Computed values

Formula	Space group	Functional	Remark	Result
hexagonal manganese tin germanide Mn3SnGe2	#191	r²SCAN	other calculations of this phase find no net moment	net moment per formula unit 6.70 μB
orthorhombic tantalum boride Ta3B4	#71	r²SCAN	-	total spin moment per formula unit 0.00 μB
trigonal hafnium tin vanadium sulfide Hf2SnV2S10	#164	HSEsol	another spin order may be lower	total spin moment per formula unit 2.01 μB
hexagonal molybdenum beryllium boride MoBeB4	#191	GGA-PBE	-	magnetic moment per formula unit 0.00 μB
monoclinic yttrium scandium telluride Y2ScTe4	#12	r²SCAN	-	magnetic moment 0.00 μB per formula unit
InAl2Sb3	Cc	r2SCANh	-	magnetic moment 0.00 μB/formula unit
ErNbMo2	P2/m	GGA-PBEsol	another spin order may be lower	net magnetic moment 2.71 μB per formula unit
rhombohedral Hf3V2CN4	#160	GGA-PBE	doubtful: the run may have ended in a false, metastable or unconverged electronic or spin state; another spin order may be lower	net moment 0.69 μB/formula unit
tetragonal molybdenum iron indium nitride MoFe2InN	#123	mBEEF	another spin order may be lower	total magnetic moment 4.05 μB per formula unit
orthorhombic cesium iron selenide CsFe2Se3	#63	GGA-PBE	not the ground state; doubtful	net moment 5.89 μB/formula unit
monoclinic Mg7BeGa16Te16Se16	#5	HSEsol	-	total magnetic moment per formula unit 0.00 Bohr magnetons
tetragonal Sc-Rh-In compound Sc2RhIn	#123	r²SCAN	-	total magnetic moment 0.00 μB per formula unit
Hg2(CN2)Cl2	P21/c	r²SCAN	-	total magnetic moment per formula unit 0.00 μB
rhombohedral lutetium copper sulfide LuCuS2	#160	r²SCAN	-	magnetic moment per formula unit 0.00 μB
cubic Co-Fe-Al compound Co2FeAl	#225	SCAN	-	total magnetic moment 4.99 μB per formula unit
monoclinic Cu2ZnSiTe2S2	#5	r2SCAN+rVV10	-	total magnetic moment 0.00 μB per formula unit
HfTiIr6	P4/mmm	r²SCAN	-	total spin moment 0.00 μB/formula unit
tetragonal cerium magnesium palladium phosphide CeMgPd5P2	#123	r²SCAN	-	magnetic moment per formula unit 0.98 μB
monoclinic Rb2K3TlCd2Ga2Se8	#4	r²SCAN	-	net magnetic moment 0.00 μB per formula unit
tetragonal europium oxyiodide	#129	r2SCAN+rVV10	-	magnetic moment 6.0 μB/formula unit
tetragonal Fe-Co-Ni compound Fe3Co2Ni	#123	GGA-PBEsol	-	total magnetic moment 12.34 μB per formula unit
cubic Sc2GeTe4	#227	r2SCAN+rVV10	-	net magnetic moment 0.00 μB/formula unit
tetragonal Rh-Ni-Ag compound RhNi2Ag3	#123	r²SCAN	another spin order may be lower	net moment per formula unit 1.75 μB
Y3Co6Sn5	Immm	GGA-PBE	-	net moment per formula unit 0.00 μB